Calculated properties

chalcopyrite AgAlS₂ in I-42d / PBEsol, with the gap widened to HSE06's / electronic permittivity with the gap widened to HSE06's: 5.1 / static permittivity with the gap widened to HSE06's: 7.7
SrBiBS4 in C2/m / r2SCAN + spin-orbit coupling / undoped carriers of each sign (900 K): 7.8e+15 per cm³
Al₂SnSe in I-42d, (110) plane strained biaxially by +1% / r2SCAN meta-GGA / lowest optical phonon at the zone centre (negative if imaginary): 72.87 cm⁻¹ / mean electronic relative permittivity: 11.21 / long-wavelength refractive index (mean over directions): 3.347
SrCaNi(PO₄)₂ in P-1 / HSE06 hybrid DFT / calculated band gap: 4.97 eV
Ti₂CuGa in P4/mmm / r2SCAN meta-GGA / nearest neighbours (Ti–Cu): 2.75 Å / nearest neighbours (Ti–Ga): 2.75 Å
ScAg₂ in I4/mmm / r2SCAN meta-GGA / unscreened plasma energy of free electrons: 4.42 eV / least unscreened plasma energy over polarisations: 4.13 eV / lowest plasmon: 10.46 eV / sunlight absorbed by an opaque piece: 49 % / daylight through a 10 nm film: 25 % / width of hyperbolic range: 0.00 eV
Cs3Sn2Cl7 in I4/mmm / r2SCAN+rVV10 shifted to the HSE06 gap / calculated onset above band gap: 0.00 eV / onset of direct absorption at 10 per μm: 2.54 eV / direct absorption at 589 nm: 6.1 per μm / efficiency of an ideal solar cell 0.5 μm thick by direct absorption: 28.2 %
Fe₃Co₄ in Cm / r2SCAN meta-GGA / magnetisation: 2.36 T / spin polarisation at Fermi level: -59 %
Mg₄CuGa₅ in I4 / r2SCAN meta-GGA / electrons per atom (filled shells, Cu 3d): 9.7 / band centre from the Fermi level (filled shells, Cu 3d): -3.71 eV / electrons per atom (filled shells, Ga 4s): 1.3 / band centre from the Fermi level (filled shells, Ga 4s): -6.15 eV / electrons per atom (filled shells, Ga 4p): 2.7 / band centre from the Fermi level (filled shells, Ga 4p): -3.08 eV
SrO₂ in C2/c, electron carriers / HSE06 + spin-orbit coupling / Seebeck coefficient at 900 K (doping 1e+18 per cm³): -791 μV/K / Seebeck coefficient at 900 K (doping 1e+19 per cm³): -593 μV/K / Seebeck coefficient at 900 K (doping 1e+20 per cm³): -397 μV/K / Seebeck coefficient at 900 K (doping 1e+21 per cm³): -215 μV/K
LaMnC in P-1 / r2SCAN meta-GGA / plasma frequency: 0.94 eV / rms Fermi velocity: 1.58 ×10⁵ m/s / resistivity times mean free path: 93.7 ×10⁻¹⁶ Ω m² / lowest plasma frequency: 0.66 eV / highest plasma frequency: 1.16 eV / resistivity times mean free path along best axis: 65.6 ×10⁻¹⁶ Ω m²
Ba₂Co₂OSe₂F₂ in I4/mmm / DFT (PBEsol) / transverse speed of sound in a polycrystal: 2.342 km/s / elastic Debye temperature: 298.6 K